Computed values

We ran r²SCAN on the neutral Al vacancy in Zr5AlPb2 in No. 140 (Al-rich limit) and found that its formation energy without structural relaxation is 3.74 eV and its total moment difference (final − initial) is 3.5 μ_B.

We ran r2SCAN+rVV10 on amorphous Si66Al18La16 oxynitride with 59% N (remark: a learned potential made the glass) and found that its volumetric mass density is 3.683 g/cm3, its E-modulus is 150.205 GPa, its average cation coordination number is 4.539, its average distance between bonded atoms is 1.955 angstrom and its per-atom formation energy is -1.991 eV per atom.